DFT results

Compound	Symmetry	System	Theory	Median free path (heat carriers) [nm]	Median speed (heat carriers) [km/s]	Median lifetime (heat carriers) [ps]
Sr<sub>3</sub>AlP<sub>3</sub>	Pnma, no. 62	at a temperature of 300 K	r2SCAN+rVV10	27	2.3	12